Computed values

[r2SCAN meta-GGA] B4Hf2InTi (space group P-6m2): phonon-limited resistivity at 300 K along the most conductive direction (r2SCAN) = 15.59 micro-ohm cm, r2SCAN electrical resistivity anisotropy ratio (max/min) = 3.34, phonon contribution to the resistivity at 77 K (Ziman formula, r2SCAN meta-GGA) = 2.65 micro-ohm cm, temperature coefficient of the phonon-limited resistivity at 300 K in r2SCAN = 0.405 % per K, Drude momentum relaxation time at T = 300 K calculated with r²SCAN = 19.0 fs, Drude plasma frequency calculated with r2SCAN = 3.56 eV